Computed values

| Compound | Space group | Theory | Result |
|---|---|---|---|
| rhombohedral Ag3Y3TeS8 | R-3m, No. 166 | r2SCAN with spin–orbit coupling | a-axis electrical conductivity per relaxation time σ/τ of the undoped material at 900 K 0.00079 ×10¹⁸ per Ω m s; intrinsic σ/τ along c at 900 K 0.00051 ×10¹⁸ per Ω m s |
| orthorhombic Sn4CaSe5 | Immm, No. 71 | HSE06 with spin–orbit coupling | intrinsic σ/τ along c at 300 K 0.0076 ×10¹⁸ per Ω m s; intrinsic σ/τ along c at 600 K 0.18 ×10¹⁸ per Ω m s; intrinsic σ/τ along c at 900 K 0.63 ×10¹⁸ per Ω m s |